Calculations on GdAcO3 (Pnma) with r2SCAN shifted to the HSE06 gap yield a static refractive index n(0) of 2.01, a high-frequency dielectric constant ε_∞ of 4.04, a refractive index n (λ = 589 nm) of 2.05, a long-wavelength refractive-index anisotropy of 0.036, a birefringence (λ = 589 nm) of 0.039 and an Abbe value of 41. With r2SCAN shifted to the HSE06 gap, we obtain for RbCuNb3Cl9 (P-1) a static refractive index n(0) of 2.54, a high-frequency dielectric constant ε_∞ of 6.46, a refractive index n (λ = 589 nm) of 1.63, a long-wavelength refractive-index anisotropy of 0.031, a birefringence (λ = 589 nm) of 0.173 and a direct-transition absorption onset at α = 1 × 10⁴ cm⁻¹ of 1.61 eV.